When CdRh2Sn (Fm-3m) is calculated with HSE06, the conventional cell volume (16 atoms) is 259.0 Å³.
When NiRbCsI$_5$ (Imm2) is calculated with PET-OMat-S (machine-learned potential), the unit cell volume (Z = 2) is 731.5 Å³ and the volume per atom is 45.72 Å³.
When SnZrBa$_2$O$_6$ (Fm$\bar{3}$m) is calculated with r2SCAN, the unit cell volume (40 atoms) is 578.3 Å³.
We ran r2SCAN+D3(BJ) on ReMoS$_2$Se$_2$ (P$\bar{6}$m2) and found that its cell volume (6 atoms) is 116.6 Å³.
We ran optB86b-vdW on Pb$_2$Tl$_2$Te$_3$ (R$\bar{3}$m) and found that its volume of the unit cell (hexagonal axes, Z = 3) is 732.3 Å³.
When SnGe$_3$O$_8$ (Pmmm) is calculated with rigid-ion Morse (force field), the cell volume V is 120.4 Å³ and the number of formula units Z is 1.
When GaIn$_3$PSb$_3$ (Pm) is calculated with PBEsol, the unit cell volume is 245.3 Å³, the number of atoms in the cell is 8 and the volume per atom is 30.66 Å³.
When MoAu2 (Fd-3m) is calculated with LDA, the cell volume V (24 atoms) is 407.7 Å³.
When Al$_2$Pt$_4$TiSc (P4/mmm) is calculated with r2SCAN, the unit cell volume is 125.1 Å³ and the number of formula units Z is 1.
We ran HSE06+D3 on rosickyite (sulfur) and found that its volume of the conventional unit cell (32 atoms) is 796.8 Å³ and its volume per atom is 24.90 Å³.
We ran r2SCAN+U on FeMnCu$_2$Y$_4$O$_{10}$ (Pm) and found that its unit-cell volume (18 atoms) is 247.9 Å³ and its volume per atom is 13.77 Å³.
When TiZnLi$_2$O$_4$ (P$\bar{6}$m2) is calculated with PET-OMat-S (machine-learned potential), the unit cell volume is 86.39 Å³ and the number of atoms in the cell is 8.
We ran r2SCAN on Ni3As2Se2 (P-3m1) and found that its unit-cell volume is 114.5 Å³, its number of atoms in the cell is 7 and its volume per atom is 16.36 Å³.
When CdCa$_3$Br$_8$ (R$\bar{3}$m) is calculated with r2SCAN+rVV10, the unit cell volume (hexagonal axes, 36 atoms) is 1123 Å³ and the volume per atom is 31.19 Å³.
When Fe$_2$NaRbO$_4$ (Pc) is calculated with r2SCAN, the conventional cell volume is 245.8 Å³ and the number of atoms in the cell is 16.
When PdBi (P6$_3$/mmc) is calculated with PET-MAD-S 1.6 (machine-learned potential), the unit cell volume is 90.57 Å³ and the number of atoms in the cell is 4.
We ran r2SCAN on BaPdNiAl5 (Imm2) and found that its unit cell volume (Z = 2) is 305.3 Å³.
When tetragonal potassium azide (I4/mcm) is calculated with MS1, the volume of the unit cell (16 atoms) is 272.4 Å³.
We ran r2SCAN on CrW$_4$Ta$_3$ (P4/mmm) and found that its volume of the unit cell is 128.3 Å³ and its number of formula units Z is 1.
We ran PBE+D4 on AgCuCl$_2$ (P$\bar{4}$m2) and found that its cell volume is 89.15 Å³, its number of atoms in the cell is 4 and its volume per atom is 22.29 Å³.
When C$_3$H$_6$MoN$_2$O$_6$ (P2$_1$/m) is calculated with r2SCAN+rVV10, the unit-cell volume (36 atoms) is 372.5 Å³.
When ZrMg$_4$N$_4$ (P$\bar{4}$3m) is calculated with r2SCAN+rVV10, the unit cell volume (Z = 1) is 117.5 Å³.
When BeP$_2$O$_4$F$_4$ (C2/c) is calculated with r2SCAN, the cell volume V is 581.2 Å³ and the number of atoms in the cell is 44.
We ran r2SCAN on CaSr$_5$ (Pmmn) and found that its volume of the unit cell is 651.0 Å³ and its number of atoms in the cell is 12.
When Li3Co2CrO6 (P-3m1) is calculated with r2SCAN+U, the conventional cell volume (12 atoms) is 98.40 Å³ and the volume per atom is 8.200 Å³.
When Cr$_3$YNaO$_8$ (P3m1) is calculated with PBE+U, the cell volume V (13 atoms) is 155.9 Å³ and the volume per atom is 11.99 Å³.
When WTiCdO$_6$ (P312) is calculated with r2SCAN, the unit cell volume is 108.8 Å³ and the number of formula units Z is 1.
When AlZnLa (Imm2) is calculated with r2SCAN, the unit cell volume (12 atoms) is 276.0 Å³.
When Ni$_2$O$_3$ (nickel sesquioxide) (P2/m) is calculated with r2SCAN+U, the volume of the unit cell (20 atoms) is 202.0 Å³.
We ran rev-vdW-DF2 on Ga$_2$Al$_2$Se$_3$Te$_3$ (P2/m) and found that its unit-cell volume (10 atoms) is 249.7 Å³.
We ran PBEsol on W$_2$HfTiN$_4$ (Pmm2) and found that its cell volume V is 82.24 Å³ and its number of atoms in the cell is 8.
When Ga$_2$AlLaO$_6$ (R3) is calculated with MACE-MPA-0 (machine-learned potential), the unit cell volume (hexagonal axes) is 335.2 Å³ and the number of formula units Z is 3.